Ti7Co6B8 (space group P6/m) | a learned potential, quasi-harmonic to first order, at constant pressure, on a structure that the potential relaxed and DFT didn't | constant-pressure heat capacity at 300 K from a machine-learning potential: 399 J/(mol K)
cubic Gd3Os4Ge13 (space group Pm-3n) | r²SCAN | convex hull distance ΔE_hull: 44 meV/atom | cohesion energy: 5.06 eV/atom | DOS at E_F: 0.36 per eV per atom | band-structure Sommerfeld coefficient γ_band: 16.8 mJ/(mol K²) | D_calc: 9.74 g cm⁻³ | formation energy per atom including spin-orbit coupling: -0.309 eV/atom
HfNiGe (space group F-43m) | r²SCAN | isochoric heat capacity C_V at T = 50 K: 15.9 J/(mol K) | isochoric heat capacity C_V at T = 100 K: 43.2 J/(mol K) | isochoric heat capacity C_V at T = 200 K: 64.2 J/(mol K) | isochoric heat capacity C_V at T = 298 K: 69.6 J/(mol K) | isochoric heat capacity C_V at T = 600 K: 73.5 J/(mol K) | isochoric heat capacity C_V at T = 1000 K: 74.4 J/(mol K)
amorphous W77N18Si5 | r²SCAN (remark: a learned potential made the glass; some cells are partly ordered) | vibrational entropy at 300 K: 3.79 k_B per atom | phonon zero-point energy: 40.4 meV/atom
rhombohedral GaAlTe3 (space group R3c) | PET-OMAD-S (machine-learned potential) | lowest ω_opt(Γ) (< 0 if imaginary): 45.63 1/cm | average linear thermal expansion coefficient at 300 K: 12.18 ×10⁻⁶ K⁻¹ | mode-averaged Grüneisen parameter at T = 300 K: 1.377 | Cp (300 K): 121.95 J/(mol K) | 298.15 K entropy: 209.50 J/(mol K)
Mg2Pt4CuSi3 (space group P-4m2) | r²SCAN | convex hull distance ΔE_hull: 96 meV/atom | cohesion energy: 5.05 eV/atom | DOS at E_F: 0.30 per eV per atom | band-structure Sommerfeld coefficient γ_band: 7.0 mJ/(mol K²) | D_calc: 10.01 g cm⁻³ | formation energy per atom including spin-orbit coupling: -0.629 eV/atom
Ti3ZnC (space group Pm-3m) | r²SCAN | convex hull distance ΔE_hull: 7 meV/atom | cohesion energy: 5.19 eV/atom | DOS at E_F: 0.59 per eV per atom | band-structure Sommerfeld coefficient γ_band: 7.00 mJ/(mol K²) | D_calc: 5.14 g cm⁻³
monoclinic Co2Pt5Ni3 (space group C2/m), ε_biax = -0.8% in the (001) plane | PBEsol+DMFT | Sommerfeld coefficient: 106.2 mJ/(mol K²)
tetragonal PaInPb2 (space group P4/mmm) | r²SCAN | convex hull distance ΔE_hull: 0.0 meV/atom | cohesion energy: 3.77 eV/atom | DOS at E_F: 0.61 per eV per atom | band-structure Sommerfeld coefficient γ_band: 5.80 mJ/(mol K²) | D_calc: 11.77 g cm⁻³ | formation energy per atom including spin-orbit coupling: -0.187 eV/atom
orthorhombic Zr3Pd (space group Cmcm) | r²SCAN | convex hull distance ΔE_hull: 25 meV/atom | cohesion energy: 5.64 eV/atom | DOS at E_F: 1.04 per eV per atom | band-structure Sommerfeld coefficient γ_band: 9.80 mJ/(mol K²) | D_calc: 7.45 g cm⁻³
PbFCl-type samarium oxychloride (SmOCl) | r²SCAN | phonon contribution to the entropy (T = 50 K): 7.5 J/(mol K) | phonon contribution to the entropy (T = 100 K): 25.8 J/(mol K) | phonon contribution to the entropy (T = 200 K): 58.5 J/(mol K) | phonon contribution to the entropy (T = 298 K): 82.8 J/(mol K) | phonon contribution to the entropy (T = 600 K): 131.4 J/(mol K) | phonon contribution to the entropy (T = 1000 K): 168.6 J/(mol K)
orthorhombic Ba4CoS5 (space group Pmc21) | PET-OMat, harmonic, on a structure that the potential relaxed and DFT didn't | upper edge divided by lower edge of the lowest-frequency gap in the phonon spectrum computed with a machine-learning force field (1 without a gap): 1.02 | zero-point vibrational energy (ZPVE) from a machine-learning interatomic potential: 25.6 meV/atom | vibrational entropy at 298 K from a machine-learning potential: 390 J/(mol K)
trigonal AgSb4Te7 (space group P-3m1) | r2SCAN+rVV10 | convex hull distance ΔE_hull: 0.0 meV/atom | cohesion energy: 2.78 eV/atom | DOS at E_F: 0.35 per eV per atom | band-structure Sommerfeld coefficient γ_band: 10.0 mJ/(mol K²) | D_calc: 6.61 g cm⁻³ | formation energy per atom including spin-orbit coupling: -0.112 eV/atom
rhombohedral Hf2GaN (space group R-3m) | r²SCAN | convex hull distance ΔE_hull: 98 meV/atom | cohesion energy: 6.25 eV/atom | DOS at E_F: 0.32 per eV per atom | band-structure Sommerfeld coefficient γ_band: 3.04 mJ/(mol K²) | D_calc: 11.9 g cm⁻³ | formation energy per atom including spin-orbit coupling: -1.163 eV/atom
orthorhombic KCuHfSe2S (space group Cmcm) | r²SCAN | phonon contribution to the entropy (T = 50 K): 29.4 J/(mol K) | phonon contribution to the entropy (T = 100 K): 84.6 J/(mol K) | phonon contribution to the entropy (T = 200 K): 168.6 J/(mol K) | phonon contribution to the entropy (T = 298 K): 223.8 J/(mol K) | phonon contribution to the entropy (T = 600 K): 325.8 J/(mol K) | phonon contribution to the entropy (T = 1000 K): 401.4 J/(mol K)
cubic Cu4PdO8 (space group F-43m) | PBEsol+DMFT | Sommerfeld coefficient: 66.43 mJ/(mol K²)
Ti8Ta (space group I4/mmm), (110) surface, 12.2 Å film | PBEsol+DMFT | Sommerfeld coefficient: 69.561 mJ/(mol K²)
LiPaTiS4 (space group Imma) | r²SCAN | convex hull distance ΔE_hull: 41 meV/atom | cohesion energy: 5.21 eV/atom | DOS at E_F: 0.38 per eV per atom | band-structure Sommerfeld coefficient γ_band: 6.23 mJ/(mol K²) | D_calc: 4.51 g cm⁻³ | formation energy per atom including spin-orbit coupling: -1.726 eV/atom
orthorhombic Co4Si3 (space group Pnma) | PET-OMat, harmonic, on a structure that the potential relaxed and DFT didn't | upper edge divided by lower edge of the lowest-frequency gap in the phonon spectrum computed with a machine-learning force field (1 without a gap): 1 | zero-point vibrational energy (ZPVE) from a machine-learning interatomic potential: 45.4 meV/atom | vibrational entropy at 298 K from a machine-learning potential: 172.2 J/(mol K)
HfIr2Si2 (space group I4/mmm) | r²SCAN | convex hull distance ΔE_hull: 82 meV/atom | cohesion energy: 6.90 eV/atom | DOS at E_F: 0.29 per eV per atom | band-structure Sommerfeld coefficient γ_band: 3.45 mJ/(mol K²) | D_calc: 13.43 g cm⁻³ | formation energy per atom including spin-orbit coupling: -0.887 eV/atom
Ni2VO3(PO4) (space group Cm) | r2SCAN+U | phonon contribution to the entropy (T = 50 K): 10 J/(mol K) | phonon contribution to the entropy (T = 100 K): 44 J/(mol K) | phonon contribution to the entropy (T = 200 K): 122 J/(mol K) | phonon contribution to the entropy (T = 298 K): 190 J/(mol K) | phonon contribution to the entropy (T = 600 K): 344 J/(mol K) | phonon contribution to the entropy (T = 1000 K): 473 J/(mol K)
monoclinic AuSn4Sb2 (space group C2/m) | r2SCAN+rVV10 | convex hull distance ΔE_hull: 98 meV/atom | cohesion energy: 3.28 eV/atom | DOS at E_F: 0.34 per eV per atom | band-structure Sommerfeld coefficient γ_band: 5.60 mJ/(mol K²) | D_calc: 7.58 g cm⁻³ | formation energy per atom including spin-orbit coupling: 0.039 eV/atom
La4Co3Ni (space group Pmm2) | r²SCAN | convex hull distance ΔE_hull: 100 meV/atom | cohesion energy: 4.34 eV/atom | DOS at E_F: 0.67 per eV per atom | band-structure Sommerfeld coefficient γ_band: 12.64 mJ/(mol K²) | D_calc: 6.71 g cm⁻³
orthorhombic Ca3Zn8Sn3 (space group Immm) | r²SCAN | convex hull distance ΔE_hull: 110 meV/atom | cohesion energy: 2.28 eV/atom | DOS at E_F: 0.35 per eV per atom | band-structure Sommerfeld coefficient γ_band: 11.6 mJ/(mol K²) | D_calc: 5.76 g cm⁻³ | formation energy per atom including spin-orbit coupling: -0.297 eV/atom
tetragonal Ca3Ni4B4N3 (space group I4/mmm) | r²SCAN | convex hull distance ΔE_hull: 16 meV/atom | cohesion energy: 5.45 eV/atom | DOS at E_F: 0.33 per eV per atom | band-structure Sommerfeld coefficient γ_band: 10.9 mJ/(mol K²) | D_calc: 4.69 g cm⁻³
tetragonal Y4CBi2 (space group I4/mmm) | r2SCAN+rVV10 | convex hull distance ΔE_hull: 6 meV/atom | cohesion energy: 5.15 eV/atom | DOS at E_F: 0.75 per eV per atom | band-structure Sommerfeld coefficient γ_band: 12.46 mJ/(mol K²) | D_calc: 7.07 g cm⁻³ | formation energy per atom including spin-orbit coupling: -0.816 eV/atom
Hf3FeZn (space group Fmmm) | r²SCAN | convex hull distance ΔE_hull: 143 meV/atom | cohesion energy: 5.10 eV/atom | DOS at E_F: 0.91 per eV per atom | band-structure Sommerfeld coefficient γ_band: 10.75 mJ/(mol K²) | D_calc: 11.87 g cm⁻³ | formation energy per atom including spin-orbit coupling: -0.059 eV/atom
cubic CuCo4AlSe8 (space group F-43m) | r²SCAN | isochoric heat capacity C_V at T = 50 K: 67 J/(mol K) | isochoric heat capacity C_V at T = 100 K: 185 J/(mol K) | isochoric heat capacity C_V at T = 200 K: 288 J/(mol K) | isochoric heat capacity C_V at T = 298 K: 319 J/(mol K) | isochoric heat capacity C_V at T = 600 K: 342 J/(mol K) | isochoric heat capacity C_V at T = 1000 K: 346 J/(mol K)
tetragonal TbCo2B2 (space group I4/mmm) | r²SCAN | convex hull distance ΔE_hull: 0.0 meV/atom | DOS at E_F: 0.29 per eV per atom | band-structure Sommerfeld coefficient γ_band: 3.40 mJ/(mol K²) | D_calc: 8.41 g cm⁻³
monoclinic Na2YPaSe4 (space group P2/m) | r2SCAN+rVV10 | convex hull distance ΔE_hull: 34 meV/atom | cohesion energy: 4.76 eV/atom | DOS at E_F: 0.25 per eV per atom | band-structure Sommerfeld coefficient γ_band: 4.64 mJ/(mol K²) | D_calc: 5.56 g cm⁻³ | formation energy per atom including spin-orbit coupling: -1.722 eV/atom
tetragonal Ba4SnTe5 (space group I4) | r2SCAN+rVV10 | isochoric heat capacity C_V at T = 50 K: 162 J/(mol K) | isochoric heat capacity C_V at T = 100 K: 221 J/(mol K) | isochoric heat capacity C_V at T = 200 K: 242 J/(mol K) | isochoric heat capacity C_V at T = 298 K: 246 J/(mol K) | isochoric heat capacity C_V at T = 600 K: 249 J/(mol K) | isochoric heat capacity C_V at T = 1000 K: 249 J/(mol K)
In2GeTe (space group I-42d) | r2SCAN+rVV10, harmonic | upper-to-lower edge frequency ratio of the lowest phonon band gap (r2SCAN, 1 if no gap): 1.19 | r2SCAN ZPE: 22.9 meV/atom | r2SCAN vibrational entropy at 298 K: 172.8 J/(mol K)